Computed values

DFT-r2SCAN run on Pd2PtTe2 (space group Ibam) finished: formation energy = -0.29 eV/atom
DFT-PBEsol run on Cu2LaYS4 (space group I-4m2) finished: formation energy = -1.22 eV/atom